{"formula": "tetragonal AgHf₂", "sg": "I4/mmm", "xc": "DFT-r2SCAN", "vibrational entropy (50 K) [J/(mol K)]": 18.0, "vibrational entropy (100 K) [J/(mol K)]": 51.9, "vibrational entropy (200 K) [J/(mol K)]": 97.8, "vibrational entropy (298 K) [J/(mol K)]": 126.3, "vibrational entropy (600 K) [J/(mol K)]": 177.9, "vibrational entropy (1000 K) [J/(mol K)]": 216.0}
{"formula": "rhombohedral AlGa₃O₆", "sg": "R3̄", "xc": "DFT-r2SCAN", "vibrational entropy (50 K) [J/(mol K)]": 4, "vibrational entropy (100 K) [J/(mol K)]": 24, "vibrational entropy (200 K) [J/(mol K)]": 86, "vibrational entropy (298 K) [J/(mol K)]": 148, "vibrational entropy (600 K) [J/(mol K)]": 292, "vibrational entropy (1000 K) [J/(mol K)]": 413}
{"formula": "orthorhombic InCuLa₂S₅", "sg": "Cmc2₁", "xc": "DFT-r2SCAN", "vibrational entropy (50 K) [J/(mol K)]": 32.4, "vibrational entropy (100 K) [J/(mol K)]": 100.8, "vibrational entropy (200 K) [J/(mol K)]": 217.8, "vibrational entropy (298 K) [J/(mol K)]": 298.8, "vibrational entropy (600 K) [J/(mol K)]": 450.0, "vibrational entropy (1000 K) [J/(mol K)]": 563.4}
{"formula": "rhombohedral Sr₆YCrB₆O₁₈", "sg": "R3̄", "xc": "r²SCAN+U", "vibrational entropy (50 K) [J/(mol K)]": 38, "vibrational entropy (100 K) [J/(mol K)]": 154, "vibrational entropy (200 K) [J/(mol K)]": 390, "vibrational entropy (298 K) [J/(mol K)]": 586, "vibrational entropy (600 K) [J/(mol K)]": 1018, "vibrational entropy (1000 K) [J/(mol K)]": 1389}
{"formula": "BiCoO(AsO4)", "sg": "P-1", "xc": "r²SCAN+U", "vibrational entropy (50 K) [J/(mol K)]": 16.8, "vibrational entropy (100 K) [J/(mol K)]": 51.2, "vibrational entropy (200 K) [J/(mol K)]": 119.2, "vibrational entropy (298 K) [J/(mol K)]": 175.2, "vibrational entropy (600 K) [J/(mol K)]": 294.4, "vibrational entropy (1000 K) [J/(mol K)]": 391.2}
{"formula": "monoclinic Al₂InN₃", "sg": "Cc", "xc": "DFT-r2SCAN", "vibrational entropy (50 K) [J/(mol K)]": 3.6, "vibrational entropy (100 K) [J/(mol K)]": 16.8, "vibrational entropy (200 K) [J/(mol K)]": 49.2, "vibrational entropy (298 K) [J/(mol K)]": 83.4, "vibrational entropy (600 K) [J/(mol K)]": 165.6, "vibrational entropy (1000 K) [J/(mol K)]": 237.0}
{"formula": "tetragonal InZn₂AgTe₄", "sg": "I4̄2m", "xc": "r²SCAN+rVV10", "vibrational entropy (50 K) [J/(mol K)]": 68.8, "vibrational entropy (100 K) [J/(mol K)]": 156.0, "vibrational entropy (200 K) [J/(mol K)]": 276.0, "vibrational entropy (298 K) [J/(mol K)]": 352.0, "vibrational entropy (600 K) [J/(mol K)]": 489.6, "vibrational entropy (1000 K) [J/(mol K)]": 591.2}
{"formula": "rhombohedral LaAlB₂O₆", "sg": "R3̄", "xc": "DFT-r2SCAN", "vibrational entropy (50 K) [J/(mol K)]": 12, "vibrational entropy (100 K) [J/(mol K)]": 38, "vibrational entropy (200 K) [J/(mol K)]": 97, "vibrational entropy (298 K) [J/(mol K)]": 151, "vibrational entropy (600 K) [J/(mol K)]": 280, "vibrational entropy (1000 K) [J/(mol K)]": 393}
{"formula": "cristobalite-like GeSe₂", "sg": "I4̄2d", "xc": "r²SCAN+rVV10", "vibrational entropy (50 K) [J/(mol K)]": 18.9, "vibrational entropy (100 K) [J/(mol K)]": 45.6, "vibrational entropy (200 K) [J/(mol K)]": 85.5, "vibrational entropy (298 K) [J/(mol K)]": 112.8, "vibrational entropy (600 K) [J/(mol K)]": 163.2, "vibrational entropy (1000 K) [J/(mol K)]": 201.0, "observed": "GeSe2 (phase not stated): standard entropy = 112.55 J/(mol K) (298 K)"}
{"formula": "Al₂CaO₄-II", "xc": "DFT-r2SCAN", "vibrational entropy (50 K) [J/(mol K)]": 5.6, "vibrational entropy (100 K) [J/(mol K)]": 25.2, "vibrational entropy (200 K) [J/(mol K)]": 70.7, "vibrational entropy (298 K) [J/(mol K)]": 112.7, "vibrational entropy (600 K) [J/(mol K)]": 210.7, "vibrational entropy (1000 K) [J/(mol K)]": 294.0, "observed": "standard entropy = 114 J/(mol K) (298 K)"}
{"formula": "monoclinic AuCsSe₃", "sg": "C2/c", "xc": "r²SCAN+rVV10", "vibrational entropy (50 K) [J/(mol K)]": 60.5, "vibrational entropy (100 K) [J/(mol K)]": 120.0, "vibrational entropy (200 K) [J/(mol K)]": 195.5, "vibrational entropy (298 K) [J/(mol K)]": 243.0, "vibrational entropy (600 K) [J/(mol K)]": 328.5, "vibrational entropy (1000 K) [J/(mol K)]": 392.0}
{"formula": "olivine MgLiPO₄", "xc": "DFT-r2SCAN", "vibrational entropy (50 K) [J/(mol K)]": 2.1, "vibrational entropy (100 K) [J/(mol K)]": 16.1, "vibrational entropy (200 K) [J/(mol K)]": 58.8, "vibrational entropy (298 K) [J/(mol K)]": 98.7, "vibrational entropy (600 K) [J/(mol K)]": 193.9, "vibrational entropy (1000 K) [J/(mol K)]": 275.1}
{"formula": "monoclinic InAgTeS", "sg": "Cc", "xc": "r²SCAN+rVV10", "vibrational entropy (50 K) [J/(mol K)]": 37.6, "vibrational entropy (100 K) [J/(mol K)]": 78.0, "vibrational entropy (200 K) [J/(mol K)]": 134.4, "vibrational entropy (298 K) [J/(mol K)]": 171.6, "vibrational entropy (600 K) [J/(mol K)]": 239.2, "vibrational entropy (1000 K) [J/(mol K)]": 290.0}
{"formula": "pyrite-type PtP₂", "sg": "Pa3̄", "xc": "DFT-r2SCAN", "vibrational entropy (50 K) [J/(mol K)]": 3.0, "vibrational entropy (100 K) [J/(mol K)]": 14.1, "vibrational entropy (200 K) [J/(mol K)]": 40.2, "vibrational entropy (298 K) [J/(mol K)]": 62.7, "vibrational entropy (600 K) [J/(mol K)]": 109.8, "vibrational entropy (1000 K) [J/(mol K)]": 146.7}
{"formula": "monoclinic VCsS₂", "sg": "C2/c", "xc": "r²SCAN+rVV10", "vibrational entropy (50 K) [J/(mol K)]": 25.6, "vibrational entropy (100 K) [J/(mol K)]": 58.4, "vibrational entropy (200 K) [J/(mol K)]": 106.8, "vibrational entropy (298 K) [J/(mol K)]": 140.4, "vibrational entropy (600 K) [J/(mol K)]": 206.0, "vibrational entropy (1000 K) [J/(mol K)]": 256.0}
{"formula": "tetragonal Mg₄As₂O", "sg": "I4/mmm", "xc": "DFT-r2SCAN", "vibrational entropy (50 K) [J/(mol K)]": 13.3, "vibrational entropy (100 K) [J/(mol K)]": 53.9, "vibrational entropy (200 K) [J/(mol K)]": 133.0, "vibrational entropy (298 K) [J/(mol K)]": 191.8, "vibrational entropy (600 K) [J/(mol K)]": 305.9, "vibrational entropy (1000 K) [J/(mol K)]": 393.4}
{"formula": "monoclinic LiH₃Se₂O₆", "sg": "Pc", "xc": "DFT-r2SCAN", "vibrational entropy (50 K) [J/(mol K)]": 19, "vibrational entropy (100 K) [J/(mol K)]": 61, "vibrational entropy (200 K) [J/(mol K)]": 140, "vibrational entropy (298 K) [J/(mol K)]": 206, "vibrational entropy (600 K) [J/(mol K)]": 355, "vibrational entropy (1000 K) [J/(mol K)]": 485}
{"formula": "arsenopyrite-type RuSbTe", "xc": "DFT-r2SCAN", "vibrational entropy (50 K) [J/(mol K)]": 7.8, "vibrational entropy (100 K) [J/(mol K)]": 30.9, "vibrational entropy (200 K) [J/(mol K)]": 71.1, "vibrational entropy (298 K) [J/(mol K)]": 98.4, "vibrational entropy (600 K) [J/(mol K)]": 149.1, "vibrational entropy (1000 K) [J/(mol K)]": 186.9}
{"formula": "chalcopyrite AlInAs₂", "xc": "r²SCAN+rVV10", "vibrational entropy (50 K) [J/(mol K)]": 16.4, "vibrational entropy (100 K) [J/(mol K)]": 45.2, "vibrational entropy (200 K) [J/(mol K)]": 94.4, "vibrational entropy (298 K) [J/(mol K)]": 129.2, "vibrational entropy (600 K) [J/(mol K)]": 195.6, "vibrational entropy (1000 K) [J/(mol K)]": 246.0}
{"formula": "La2CuRhO6", "sg": "R-3", "xc": "DFT-r2SCAN", "vibrational entropy (50 K) [J/(mol K)]": 19, "vibrational entropy (100 K) [J/(mol K)]": 67, "vibrational entropy (200 K) [J/(mol K)]": 162, "vibrational entropy (298 K) [J/(mol K)]": 238, "vibrational entropy (600 K) [J/(mol K)]": 395, "vibrational entropy (1000 K) [J/(mol K)]": 518}
{"formula": "tetragonal SrLi₄N₂", "sg": "I4₁/amd", "xc": "DFT-r2SCAN", "vibrational entropy (50 K) [J/(mol K)]": 7.0, "vibrational entropy (100 K) [J/(mol K)]": 26.6, "vibrational entropy (200 K) [J/(mol K)]": 79.1, "vibrational entropy (298 K) [J/(mol K)]": 126.7, "vibrational entropy (600 K) [J/(mol K)]": 231.7, "vibrational entropy (1000 K) [J/(mol K)]": 316.4}
{"formula": "CuPt-ordered GaAlAs2", "sg": "R3m", "xc": "DFT-r2SCAN", "vibrational entropy (50 K) [J/(mol K)]": 11.2, "vibrational entropy (100 K) [J/(mol K)]": 36.8, "vibrational entropy (200 K) [J/(mol K)]": 83.2, "vibrational entropy (298 K) [J/(mol K)]": 117.6, "vibrational entropy (600 K) [J/(mol K)]": 183.6, "vibrational entropy (1000 K) [J/(mol K)]": 233.6}
{"formula": "rhombohedral SnPdF₆", "sg": "R3̄", "xc": "DFT-r2SCAN", "vibrational entropy (50 K) [J/(mol K)]": 20.0, "vibrational entropy (100 K) [J/(mol K)]": 63.2, "vibrational entropy (200 K) [J/(mol K)]": 144.0, "vibrational entropy (298 K) [J/(mol K)]": 206.4, "vibrational entropy (600 K) [J/(mol K)]": 332.8, "vibrational entropy (1000 K) [J/(mol K)]": 431.2}
{"formula": "cubic WZrCu₆S₈", "sg": "F4̄3m", "xc": "DFT-r2SCAN", "vibrational entropy (50 K) [J/(mol K)]": 59, "vibrational entropy (100 K) [J/(mol K)]": 170, "vibrational entropy (200 K) [J/(mol K)]": 360, "vibrational entropy (298 K) [J/(mol K)]": 498, "vibrational entropy (600 K) [J/(mol K)]": 762, "vibrational entropy (1000 K) [J/(mol K)]": 963}